formula & symmetry & method & remark & result \\
\hline
Cs$_3$RbNi$_2$O$_4$ & No. 38 & r2SCAN50 & - & unit cell volume 502.9 Å³; number of formula units Z 2; volume per atom 25.15 Å³ \\
LaOs$_2$Al$_2$C & No. 123 & r2SCAN meta-GGA & - & cell volume V (6 atoms) 98.52 Å³ \\
BaLu$_2$ZnO$_5$ & No. 71 & r2SCANh & - & unit cell volume 239.9 Å³; number of formula units Z 2; volume per atom 13.33 Å³ \\
Na$_2$Sb(AsF$_6$)F$_6$ & No. 148 & r2SCAN meta-GGA & - & unit cell volume (hexagonal axes, Z = 3) 686.4 Å³; volume per atom 14.30 Å³ \\
YRu$_2$AsSi & No. 107 & DFT (PBEsol) & - & cell volume V (Z = 2) 165.9 Å³; volume per atom 16.59 Å³ \\
RbReO3Cl & P21/m & r2SCAN meta-GGA & - & unit-cell volume (Z = 2) 253.6 Å³ \\
Ta3Nb2C5 & C2/m & DFT (PBEsol) & - & unit-cell volume 219.2 Å³; number of atoms in the cell 20; volume per atom 10.96 Å³ \\
Pb$_3$Mn$_5$V$_2$O$_{16}$ & No. 164 & r2SCAN+U & - & unit cell volume 324.0 Å³; number of formula units Z 1 \\
Sr2OBr2 & Cmmm & DFT (PBE) & - & volume of the unit cell 276.0 Å³; number of formula units Z 2 \\
Pb$_2$HgS$_3$ & No. 12 & HSE06 hybrid DFT & - & volume of the unit cell 312.0 Å³; number of atoms in the cell 12 \\
Ru$_4$AlSn$_3$ & No. 229 & PET-OMAD-S (machine-learned potential) & - & conventional cell volume (Z = 2) 247.4 Å³ \\
Zr$_3$Pd$_4$ & No. 148 & r2SCAN meta-GGA & - & cell volume (hexagonal axes, 42 atoms) 758.5 Å³ \\
GdAgCuI$_5$ & No. 2 & r2SCAN meta-GGA & - & cell volume (Z = 2) 595.5 Å³ \\
TaCoCu$_2$ & No. 59 & DFT (PBEsol) & - & unit cell volume 99.41 Å³; number of atoms in the cell 8 \\
W$_3$Ti$_2$Si$_4$ & No. 12 & DFT (PBEsol) & - & volume of the conventional unit cell (18 atoms) 257.7 Å³ \\
B2 ScIr & No. 221 & SCAN & - & unit cell volume 32.64 Å³; number of atoms in the cell 2; volume per atom 16.32 Å³ \\
K2P3 & Fmmm & r2SCAN+rVV10 & - & conventional cell volume 1115 Å³; number of atoms in the cell 40; volume per atom 27.87 Å³ \\
Y2Sc3InN6 & C2/m & r2SCAN meta-GGA & - & unit cell volume 305.7 Å³; number of formula units Z 2 \\
TiAu2 & I4/mmm & HISS & - & unit cell volume 103.3 Å³; number of atoms in the cell 6 \\
CsLuZnF$_6$ & No. 149 & DFT (PBEsol) & - & cell volume V (9 atoms) 175.5 Å³; volume per atom 19.51 Å³ \\
HfO$_2$ & No. 12 & DFT (PBE) & - & volume of the unit cell (24 atoms) 356.0 Å³ \\
Li$_3$AgAu$_2$Ga$_6$O$_{12}$ & No. 162 & r2SCAN meta-GGA & - & volume of the conventional unit cell (Z = 1) 249.1 Å³; volume per atom 10.38 Å³ \\
Ta$_2$NbC$_3$ & No. 190 & r2SCAN meta-GGA & - & unit cell volume 145.9 Å³; number of atoms in the cell 12; volume per atom 12.16 Å³ \\
TlGaSe$_2$ & No. 140 & r2SCAN meta-GGA & - & unit cell volume (Z = 4) 427.0 Å³ \\
Ti3WGe3Si5 & P2 & r2SCAN meta-GGA & - & unit-cell volume 173.4 Å³; number of atoms in the cell 12 \\
Mg15V & P-6m2 & r2SCAN meta-GGA & - & volume of the conventional unit cell (16 atoms) 352.0 Å³ \\
D022 HfAl3 & I4/mmm & r2SCAN meta-GGA & - & unit cell volume (Z = 2) 136.2 Å³ \\
VS2 & R3m & r2SCAN+D3(BJ) & - & volume of the conventional unit cell (hexagonal axes) 156.3 Å³; number of formula units Z 3 \\
Rh$_3$Pb$_2$Te$_2$ & No. 166 & MACE-MPA-0 (machine-learned potential) & - & unit cell volume (hexagonal axes, Z = 3) 471.7 Å³ \\
Hf$_2$VPd & No. 123 & r2SCAN meta-GGA & - & cell volume V 72.04 Å³; number of atoms in the cell 4 \\
WC-type MoN & - & AM05 & - & cell volume (2 atoms) 19.71 Å³ \\
Ti$_2$MoCr$_3$ & No. 123 & HSE06 hybrid DFT & doubtful: a missing or small moment may come from starting with too little spin, or none & unit-cell volume 80.58 Å³; number of formula units Z 1 \\